Computed values

Within r2SCAN meta-GGA, Th3Ge2 in P4/mbm is found to have a reflectance at 450 nm of 53 %, a reflectance at 550 nm of 60 %, a reflectance at 633 nm of 61 % and a reflectance at 650 nm of 61 %.